Cu2ScO4 [C2/c] was studied in r2SCAN, where its specific isochoric heat capacity c_v at T = 298 K equals 0.561 kJ/(kg K).
InCuSiTe4 [I-4] was studied in r2SCAN+rVV10, where its specific isochoric heat capacity c_v at T = 298 K equals 0.231 kJ/(kg K).